{"formula": "Hf3ZrZn2", "sg": "P4/mmm", "xc": "r²SCAN", "mean interband ε2 from 800 to 2500 nm": 35}
{"formula": "YBiO2Br2", "sg": "P4mm", "xc": "r2SCAN shifted to the HSE06 gap + SOC", "refractive index at 589 nm (across c)": 2.44, "refractive index at 589 nm (along c)": 2.27}
{"formula": "Xe (111) with a TaO2 (101) overlayer", "xc": "r2SCAN+rVV10", "shortest distance across [Å]": 3.26}
{"formula": "ZnC2N2S2", "sg": "#15", "xc": "GGA-PBEsol", "volume [Å³/atom]": 17.2}